DFT results

Ni1 O2 Zn1 (space group R-3m) by r2SCAN+U -> modulus of elasticity in shear 85.4 GPa, modulus of elasticity 225 GPa, Poisson's ratio (μ) 0.31, density ρ 6.86 g/cm^3, incompressibility K 202 GPa, A^U 0.06
spinel zinc chromite by DFT (r2SCAN) -> modulus of elasticity in shear 76 GPa, modulus of elasticity 203 GPa
Mg6 O8 Si1 (space group Fm-3m) by r2SCAN+rVV10 -> modulus of elasticity in shear 123 GPa, modulus of elasticity 295 GPa
As8 Fe7 Mn1 O32 (space group Pm) by r2SCAN+U -> modulus of elasticity in shear 43 GPa, modulus of elasticity 103 GPa
Ca1 P2 Si1 (space group P4_12_12) by DFT (r2SCAN) -> modulus of elasticity in shear 37.7 GPa, modulus of elasticity 94.7 GPa, Poisson's ratio (μ) 0.26, density ρ 2.55 g/cm^3, incompressibility K 64.6 GPa, A^U 0.63
O4 Ti2 V1 (space group Fdd2) by r2SCAN+U -> modulus of elasticity in shear 85.6 GPa, modulus of elasticity 221 GPa, Poisson's ratio (μ) 0.29, density ρ 4.71 g/cm^3, incompressibility K 171 GPa, A^U 0.39
Ca1 La2 Sn2 (space group P4/mbm) by DFT (r2SCAN) -> modulus of elasticity in shear 37.2 GPa, modulus of elasticity 89.8 GPa, Poisson's ratio (μ) 0.21, density ρ 5.63 g/cm^3, incompressibility K 51.3 GPa, A^U 0.19
Pd8 Zn1 (space group I4/mmm) by DFT (r2SCAN) -> modulus of elasticity in shear 49.4 GPa, modulus of elasticity 136 GPa, Poisson's ratio (μ) 0.37, density ρ 11.5 g/cm^3, incompressibility K 181 GPa, A^U 1.6
CrFe4Ir (space group F-43m) by DFT (r2SCAN) -> modulus of elasticity in shear 98.4 GPa, modulus of elasticity 249 GPa, Poisson's ratio (μ) 0.27, density ρ 10.3 g/cm^3, incompressibility K 177 GPa, A^U 0.37
BiCrS2 (space group R-3m) by DFT (r2SCAN) -> modulus of elasticity in shear 25.1 GPa, modulus of elasticity 67.9 GPa, Poisson's ratio (μ) 0.35, density ρ 6.16 g/cm^3, incompressibility K 75.6 GPa, A^U 6.0
Ga1 Ge4 La4 Ni2 (space group C2/m) by DFT (r2SCAN) -> modulus of elasticity in shear 39.1 GPa, modulus of elasticity 100 GPa, Poisson's ratio (μ) 0.28, density ρ 7.02 g/cm^3, incompressibility K 74.4 GPa, A^U 0.69
Fe2Ni5 (space group C2/c) by DFT (r2SCAN) -> modulus of elasticity in shear 78.9 GPa, modulus of elasticity 209 GPa, Poisson's ratio (μ) 0.33, density ρ 8.79 g/cm^3, incompressibility K 199 GPa, A^U 0.33
Ca1 Ni5 (space group P6/mmm) by DFT (r2SCAN) -> modulus of elasticity in shear 72 GPa, modulus of elasticity 184 GPa
In2 Nb1 Pd3 (space group P4/mmm) by DFT (r2SCAN) -> modulus of elasticity in shear 48.5 GPa, modulus of elasticity 132 GPa, Poisson's ratio (μ) 0.36, density ρ 10.5 g/cm^3, incompressibility K 154 GPa, A^U 0.76
Ba2 Ir1 O4 (space group I4_1/acd) by DFT (r2SCAN) -> modulus of elasticity in shear 51.2 GPa, modulus of elasticity 135 GPa, Poisson's ratio (μ) 0.31, density ρ 8.16 g/cm^3, incompressibility K 119 GPa, A^U 0.31
Al1 Cu4 Ga1 Ti2 (space group P4/mmm) by DFT (r2SCAN) -> modulus of elasticity in shear 59.7 GPa, modulus of elasticity 158 GPa, Poisson's ratio (μ) 0.32, density ρ 6.96 g/cm^3, incompressibility K 150 GPa, A^U 3.0
Ge2 O1 Sc2 Sr2 (space group I4/mmm) by DFT (r2SCAN) -> modulus of elasticity in shear 48.6 GPa, modulus of elasticity 115 GPa, Poisson's ratio (μ) 0.19, density ρ 4.48 g/cm^3, incompressibility K 58.9 GPa, A^U 0.56
Nb2Cr2C3 (space group R-3m) by DFT (r2SCAN) -> modulus of elasticity in shear 107 GPa, modulus of elasticity 271 GPa
Cu1 F3 O2 (space group P2/m) by r2SCAN+rVV10 -> modulus of elasticity in shear 22.5 GPa, modulus of elasticity 56.6 GPa, Poisson's ratio (μ) 0.25, density ρ 3.51 g/cm^3, incompressibility K 25.0 GPa, A^U 6.5
As2 Cu1 In3 Se2 (space group P-4m2) by r2SCAN+rVV10 -> modulus of elasticity in shear 25.2 GPa, modulus of elasticity 66.5 GPa, Poisson's ratio (μ) 0.32, density ρ 5.68 g/cm^3, incompressibility K 61.8 GPa, A^U 0.85
Fe1 In2 Se3 Te1 (space group P1) by r2SCAN+rVV10 -> modulus of elasticity in shear 16.3 GPa, modulus of elasticity 42.1 GPa, Poisson's ratio (μ) 0.29, density ρ 5.39 g/cm^3, incompressibility K 33.0 GPa, A^U 1.6
As2 Be1 Mn6 Nb6 Si3 (space group P-6) by DFT (r2SCAN) -> modulus of elasticity in shear 101 GPa, modulus of elasticity 250 GPa
Ga3 Ru1 Tb1 (space group Pm-3m) by DFT (r2SCAN) -> modulus of elasticity in shear 67 GPa, modulus of elasticity 169 GPa
C14 TiZn2 (space group P63/mmc), no spin by DFT (r2SCAN) -> modulus of elasticity in shear 79.3 GPa, modulus of elasticity 196 GPa